DFT results

According to r²SCAN+rVV10, MgInGaSe₄ (I4̄) has an elastic constant (C11) of 52.1 GPa, an elastic constant (C12) of 30.4 GPa, an elastic constant (C13) of 29.6 GPa, an elastic constant (C33) of 53.1 GPa, an elastic constant (C44) of 27.9 GPa and an elastic constant (C66) of 29.2 GPa.
According to HSE, Ca₂PCl (C2/c) has a computed least direct gap of 2.19 eV and a computed band gap with spin-orbit coupling of 2.19 eV.
According to PET-MAD-S 1.6 (machine-learned potential), BaRa₂Sc₃Si₃H₃ (R3) has a bulk modulus of 38 GPa.
According to DSH, Sn₃SeS₅ (R3) (-1.5% uniaxial deformation along [112̄0]) has a computed band gap of 2.33 eV.